Simulation summary

Crystal  Space group  Case  Theory  Result
Na4CdZnSi4O12  C2  -  DFT (r2SCAN)  hole mass (along a) 4.6 m_e; hole mass (along b) 5.0 m_e; hole mass (normal to the ab plane) 22 m_e
β-TeO2  Pbca  Cl on O's site, site 8c at 0.21 0.08 0.67  r2SCAN+rVV10 with HSE06 band edges  emission width at 300 K (hole capture at charge -1) 0.53 eV
CaFe4B4  P4_2/n  -  DFT (r2SCAN)  volume 10.6 Å³ per atom
YSnN2  R-3m  -  DFT (r2SCAN)  lowest optical phonon at the zone centre (negative if imaginary) 31.34 cm⁻¹
Mo2CrRhN  P4/mmm  -  DFT (PBEsol)  net moment 0.13 μB per atom
27H-silicon carbide  -  -  DFT (r2SCAN)  largest Pockels coefficient 0.31 pm/V; largest n3r 5.32 pm/V; largest n3r over the permittivity along the field 0.54 pm/V
Nb4W4Mo3  C2/m  -  DFT (r2SCAN)  shear modulus 101 GPa; Young's modulus 268 GPa; Poisson ratio 0.32; density 12.8 g/cm³; hydrostatic bulk modulus 252 GPa; universal anisotropy index 0.32
Zn4B6O13  I-43m  temp. 600 K  DFT (r2SCAN)  isotopically pure lattice thermal conductivity 13 W/(m K); isochoric heat capacity 3.78 MJ/(m³ K); cubic forces at classical thermal displacements percent of harmonic 15